First-principles data

formula	space group	functional	remark	result
CuPtMo2	Pmm2	PET-OMat-S (machine-learned potential)	-	Voigt–Reuss–Hill shear modulus 66.38 GPa; E_VRH 181.8 GPa; Voigt-Reuss-Hill Poisson ratio ν_VRH 0.369; longitudinal acoustic velocity (polycrystalline average) 5.015 km s⁻¹; transverse elastic wave velocity in the polycrystal 2.283 km s⁻¹; Debye temperature from elastic constants 312.9 K
CrAu7	P4/mmm	PET-OMat-S (machine-learned potential)	-	Voigt–Reuss–Hill shear modulus 18.52 GPa; E_VRH 52.86 GPa; second-order elastic constant C11 141.6 GPa; second-order elastic constant C12 99.17 GPa; second-order elastic constant C13 116.7 GPa; second-order elastic constant C33 135.7 GPa
Mn2TaB	Cmcm	MACE-MPA-0 (machine-learned potential)	-	Voigt–Reuss–Hill shear modulus 133.3 GPa; E_VRH 341.5 GPa; highest Gamma-point phonon wavenumber of the calculated cell 601.1 cm^-1; Voigt-Reuss-Hill Poisson ratio ν_VRH 0.281; longitudinal acoustic velocity (polycrystalline average) 6.259 km s⁻¹; transverse elastic wave velocity in the polycrystal 3.455 km s⁻¹
BiScO4	Cmmm	MACE-MPA-0 (machine-learned potential)	-	Voigt–Reuss–Hill shear modulus 67.46 GPa; E_VRH 174.6 GPa; Voigt-Reuss-Hill Poisson ratio ν_VRH 0.294; longitudinal acoustic velocity (polycrystalline average) 5.949 km s⁻¹; transverse elastic wave velocity in the polycrystal 3.213 km s⁻¹; Debye temperature from elastic constants 448.8 K
CdCaF2Cl2	P2/m	rVV10	-	Voigt–Reuss–Hill shear modulus 12.12 GPa; E_VRH 31.83 GPa; highest Gamma-point phonon wavenumber of the calculated cell 361.0 cm^-1; energy of mixing ΔE_mix (reference states: CdFCl and CaFCl, both in space group R-3m) -6.263 meV per atom; Voigt-Reuss-Hill Poisson ratio ν_VRH 0.313
CuMnSc2Si4	Amm2	PET-OMat-S (machine-learned potential)	-	Voigt–Reuss–Hill shear modulus 52.79 GPa; E_VRH 135.9 GPa; Voigt-Reuss-Hill Poisson ratio ν_VRH 0.287; longitudinal acoustic velocity (polycrystalline average) 6.422 km s⁻¹; transverse elastic wave velocity in the polycrystal 3.509 km s⁻¹; Debye temperature from elastic constants 467.0 K
Ti3Ni2Au3	P-62m	EAM (force field)	doubtful: it relaxed to a cell whose proportions differ from the given one's by over 8%	Voigt–Reuss–Hill shear modulus 34.41 GPa; E_VRH 94.46 GPa; second-order elastic constant C11 166.6 GPa; second-order elastic constant C12 106.6 GPa; second-order elastic constant C13 104.3 GPa; second-order elastic constant C33 151.1 GPa
La2S3	C2/m	r2SCAN meta-GGA	-	Voigt–Reuss–Hill shear modulus 22.73 GPa; E_VRH 57.46 GPa; Voigt-Reuss-Hill Poisson ratio ν_VRH 0.264; longitudinal acoustic velocity (polycrystalline average) 4.249 km s⁻¹; transverse elastic wave velocity in the polycrystal 2.406 km s⁻¹